| formula | space group | case | measured | method | remark | result |
|---|---|---|---|---|---|---|
| Ba3Al10TiO20 | C2/m | - | - | r²SCAN | - | vibrational free energy (50 K) 81 meV/atom; vibrational free energy (100 K) 80 meV/atom; vibrational free energy (200 K) 72 meV/atom; vibrational free energy (298 K) 59 meV/atom; vibrational free energy (600 K) -16 meV/atom; vibrational free energy (1000 K) -168 meV/atom |
| MgZrAu | P-62m | - | - | r²SCAN | - | states at the Fermi level per eV per atom of its element (Zr 4d) 1.78; states at the Fermi level per eV per atom of its element (Au 5d) 0.11 |
| Ba8SrSb6 | R-3 | - | - | r2SCAN and r2SCAN+rVV10 | - | electronic permittivity 8.62; ionic permittivity 8.71; refractive index 2.94; birefringence 0.080; reflectance below the gap 0.242; electronic polarisability 112 Å³ per formula unit |
| CdBeSeTe | R3m | - | - | PBEsol | - | calculated band gap 0.46 eV |
| δ-Er2S3 | - | - | band gap 2.58 eV (monoclinic, single crystal) | HSE06 | 4f levels left out | calculated band gap 2.30 eV |
| α-quartz SiO2 | P3221 | Ga on Si's site | - | r2SCAN with HSE06 band edges | further charges may be stable | emission width at 300 K (electron capture at charge 0) 0.84 eV |
| Ba2GeAs2 | P21/c | point defect H_i | - | r2SCAN+rVV10 with HSE06 band edges | - | transition level above valence band (+1/0) 0.38 eV; transition level below conduction band (+1/0) 0.54 eV; transition level above valence band (0/-1) 0.55 eV; transition level below conduction band (0/-1) 0.36 eV |
| MgSe (100) covered by NbAu2 (11-20) | - | - | - | r2SCAN+rVV10 with HSE06 band edges | this method failed a lab check: a barrier's change between two metals on one substrate | electron barrier 0.01 eV; hole barrier 2.53 eV |
| C17H12BrClN2O | P-1 | - | - | r2SCAN+rVV10 | - | field gradient Vzz (O) -18.3 ×10²¹ V/m²; field gradient's asymmetry (O) 0.28; quadrupole coupling size (O) 11.3 MHz; highest NQR line (O) 3.35 MHz; field gradient Vzz (Br) 73.1 ×10²¹ V/m²; field gradient's asymmetry (Br) 0.09 |
| amorphous Ta0.54Lu0.35Al0.11O2.04 | - | - | - | r2SCAN+rVV10 | a learned potential made the glass; this method failed its lab check; its conductivities tend to be low | Allen-Feldman thermal conductivity (100 K) 0.365 W/(m K); Allen-Feldman thermal conductivity (150 K) 0.494 W/(m K); Allen-Feldman thermal conductivity (200 K) 0.590 W/(m K); Allen-Feldman thermal conductivity (250 K) 0.661 W/(m K); Allen-Feldman thermal conductivity (400 K) 0.780 W/(m K); Allen-Feldman thermal conductivity (500 K) 0.818 W/(m K) |
| FrZnF4 | I4/mcm | - | - | r2SCAN shifted to the HSE06 gap | - | refractive index at long wavelengths 2.12; electronic permittivity 4.48; refractive index at 589 nm 3.66; birefringence at long wavelengths 0.021; birefringence at 589 nm 0.218; onset of direct absorption at 1 per μm 1.92 eV |
| ScInCrF6 | C2 | - | - | r2SCAN+U and HSE06 | signs depend on the cell's orientation | piezoelectric strain coefficient (d34) 19.4 pC/N; piezoelectric strain coefficient (d36) 21.1 pC/N |